DFT results

Crystal, Symmetry, Method, Result
Bi2YLa, No. 12, MACE-MPA-0 (machine-learned potential), unit-cell volume (Z = 2) 275.4 Å³
Au3Si, No. 221, r²SCAN+rVV10, unit cell volume 67.36 Å³; number of formula units Z 1; volume per atom 16.84 Å³
CoTa2, No. 140, HSE12+SOC, unit-cell volume 182.9 Å³; number of formula units Z 4
lacunar spinel V4AlS8, No. 216, vdW-DF-cx, volume of the conventional unit cell (Z = 4) 867.9 Å³; volume per atom 16.69 Å³
PbRbF3, No. 148, DFT-HSE06, unit cell volume (hexagonal axes) 672.6 Å³; number of atoms in the cell 30
Zr2Ca3O7, No. 63, DFT-r2SCAN, unit cell volume 655.2 Å³; number of formula units Z 4
Ir2Ru2Si3As, No. 14, DFT-r2SCAN, unit cell volume (32 atoms) 448.6 Å³
CaZrPd4Bi2, R-3m, PET-OMat-S (machine-learned potential), "unit cell volume (hexagonal axes, 24 atoms) 500.7 Å³; volume per atom 20.86 Å³"
Nd2PrNa3Te6, No. 12, r²SCAN+rVV10, cell volume V 792.0 Å³; number of atoms in the cell 24; volume per atom 33.00 Å³
In2Ti2N, No. 164, DFT-r2SCAN, unit cell volume (Z = 1) 81.85 Å³; volume per atom 16.37 Å³
AlSc7N8, No. 12, DFT-PBEsol, volume of the unit cell 346.2 Å³; number of formula units Z 2
Ag2FeB2O6, No. 2, r²SCAN+U, unit cell volume (Z = 1) 118.1 Å³